Simulation summary

With DFT (r2SCAN), we obtain for Au8SnZn2 (C2/m) a N(E_F) including spin-orbit coupling of 0.24 per eV per atom.
With r²SCAN+rVV10, we obtain for TiO2(101) (I41/amd) deposited on SnSe2(0001) (P-3m1) an interfacial work of separation of 0.27 J/m2, a minimum interfacial distance of 2.92 Å and an interface dipole barrier of 0.14 eV.
Calculations on C22H22MnN8O6S2 (P-1) with r²SCAN+rVV10 yield a magnetization M of 0.1 Bohr magnetons per atom.
Calculations on ordered CdGeAs0.5P1.5 (C2) with HSE06 + spin-orbit coupling yield a n_i at 900 K of 3.3e+15 cm⁻³.
Calculations on RbTi3Bi5 (P6/mmm) with r²SCAN+rVV10 yield a modulus of elasticity in shear of 15 GPa and a Young's modulus (Y) of 39 GPa.
Calculations on CrMgMn5O24P6 (P1) with r²SCAN+U shifted to the HSE06 gap yield a principal refractive index at 589 nm (59° from a) of 1.75, an index of refraction at 46° to the b-axis for a wavelength of 589 nm of 1.82 and a principal refractive index at 589 nm (35° from a) of 1.90.
With DFT (r2SCAN), we obtain for Au5Zn3 (P4/mmm) a real permittivity ε′ at 633 nm of -19 and an imaginary dielectric function ε_2(633 nm) of 7.4.
With DFT (r2SCAN), we obtain for BaInGa2Sn (Imm2) an unscreened free-electron (Drude) plasma energy of 4.49 eV, a minimum unscreened plasma energy over polarizations of 1.91 eV, a lowest plasmon energy of 11.39 eV, a solar absorptivity of the opaque material of 38 %, a visible transmittance T_vis at a film thickness of 10 nm of 15 % and a width of the photon-energy range with hyperbolic dispersion of 0.00 eV.
Calculations on Cd4NaP3 (R-3m) with r²SCAN + spin-orbit coupling (remark: The undoped crystal's own electrons and holes change the coefficient by 10 μV/K or more up to 10¹⁸ per cm³ at 600 K and up to 10¹⁹ at 900 K, and the second set's often at heavier doping and lower temperature too. Those values, of which some even have their sign reversed, hang on the gap, and on giving electrons and holes the same relaxation time. r2SCAN usually makes a gap too narrow. HSE06 gives these bands a gap of 0.65 eV) yield an intrinsic thermopower at room temperature with a scattering rate proportional to the density of states of -621 μV K⁻¹, an intrinsic thermopower at 600 K with a scattering rate proportional to the density of states of -306 μV K⁻¹ and an intrinsic thermopower at 900 K with a scattering rate proportional to the density of states of -207 μV K⁻¹.
With r²SCAN shifted to the HSE06 gap, we obtain for La4N4OSr (I4/m) a refractive index in the long-wavelength limit of 2.69, a high-frequency dielectric constant of 7.23, a refractive index n (λ = 589 nm) of 2.79, a long-wavelength birefringence of 0.085, an optical birefringence at 589 nm of 0.151 and a direct-transition absorption onset at α = 1 × 10⁴ cm⁻¹ of 1.39 eV.
With DFT (r2SCAN), we obtain for amorphous Fe70B15Cr15 (remark: a learned potential made the glass; this method failed its lab check) a lattice component of the thermal conductivity at room temperature of 0.92 W m-1 K-1.
With DFT (r2SCAN), we obtain for Ni4Pd5W3 (Pmmm) a density of 13.48 g/cc, an E_coh of 5.27 eV/atom and a D(E_F) of 0.659 per eV per atom.
Calculations on an isolated sheet of AtPoRh (C2/m) (1 layer) with r²SCAN+D3(BJ) yield a surface IP of 4.8 eV.
Calculations on Cs3DyNd2O6 (C2/m) with r²SCAN shifted to the HSE06 gap yield a refractive index in the long-wavelength limit of 1.92, a high-frequency dielectric constant of 3.68, a refractive index n (λ = 589 nm) of 1.96, a long-wavelength birefringence of 0.063, an optical birefringence at 589 nm of 0.066 and a ν_d of 34.
Calculations on BiInTe (P-3m1) with r²SCANh yield a volume per atom of 38 A^3/atom.
Calculations on HfLaNbO6 (P-31c) (-1% biaxial strain in the (0001) plane) with DFT (PBEsol) yield an ε(0) of 29.
Calculations on MgGeAl2In2O8 (Cm) with DFT (PBEsol) yield a formation energy from the elements of -2.1 eV/atom.
With DFT (PBEsol), we obtain for Ba2BrN2 (C2/c) (-2.4% uniaxial strain along [100], other dimensions held) a lowest optical phonon frequency at Γ (imaginary shown as negative) of 65.76 cm-1.
With DFT (PBEsol), we obtain for Ge4MnSe5 (Immm) a volume per atom of 21 A^3/atom.
With rVV10, we obtain for ordered Hf0.5Zr0.5S0.75Se1.25 (P3m1) (-1.5% biaxial strain in the (0001) plane) a lowest optical phonon frequency at Γ (imaginary shown as negative) of 15.76 cm-1.
With r²SCAN+rVV10, we obtain for CuAlP2Se6 (R3) (at 300 K) a cutoff frequency for 50% of the phonon heat transport in 100 nm grains of 44 cm-1 and a cutoff frequency for 90% of the phonon heat transport in 100 nm grains of 87 cm-1.
With DFT (r2SCAN), we obtain for CaLa2O6Rh (P21/c) a convex hull distance ΔE_hull of 2 meV/atom, an E_coh of 6.05 eV/atom and a density of 6.29 g/cc.
With DFT (r2SCAN), we obtain for La6NiRu2 (C2/m) an unscreened plasma frequency of 2.71 eV, an rms band velocity at the Fermi level of 3.19 ×10⁵ m/s, a ρλ of 23.1 ×10⁻¹⁶ Ω m², a smallest intraband plasma frequency of 2.14 eV, a maximum Drude plasma frequency of 3.01 eV and a best-axis ρλ of 19.1 ×10⁻¹⁶ Ω m².
Calculations on LaGaSe2 (P21/m) with DFT (r2SCAN) yield a lowest optical phonon frequency at Γ (imaginary shown as negative) of 51.42 cm-1, a ⟨ε_∞⟩ of 10.76 and an orientationally averaged refractive index in the long-wavelength limit of 3.280.
With G₀W₀@r²SCAN (with r²SCAN's spin-orbit coupling added), we obtain for O3PbZr (Amm2) a computed smallest direct gap from G0W0 with spin-orbit coupling of 3.98 eV and a computed E_g,dir − E_g (G0W0+SOC) of 0.27 eV.
Calculations on BGa3InP5 (R3m) (-2.25% biaxial strain in the (11-20) plane, other dimensions held) with GW (G₀W₀@r²SCAN) yield a computed smallest valence-to-conduction band gap at the same k-point of 0.850 eV.
With r²SCAN+rVV10, we obtain for TaAs(001) (I41md) deposited on MgAg(100) (Pm-3m), fit 2 a minimum interfacial distance of 2.67 Å and a contact potential difference Φ(TaAs) − Φ(MgAg) of 0.219 eV.
Calculations on Al2SeTe2 (Imm2) with r²SCAN+rVV10 yield a formation energy from the elements of -0.7 eV/atom.
Calculations on FeRh14Zn (Amm2) with DFT (r2SCAN) yield a shortest Fe–Rh distance of 2.65 Å, a NN Rh–Rh separation of 2.65 Å and a shortest Rh–Zn distance of 2.66 Å.
With MACE-MPA-0 (machine-learned potential), we obtain for In substituting for Ti (next to 10 Pd and 4 Ti) in Ti3Pd5 (P4/mmm) (1 in 12) a substitution energy E_sub of 0.6 eV.
Calculations on a neutral Ce-on-Ga antisite (Ce_Ga) (next to 5 Ga) in CeGa6Pd (P4/mmm) (32-atom cell, from the pure elements) with DFT (r2SCAN) (remark: doubtful: it includes the strain energy of another functional's geometry) yield an E_form of 1.4 eV.
Calculations on Cr3Cs2F12Mn (R-3m) with r²SCAN+U yield a formation energy from the elements of -3.0 eV/atom.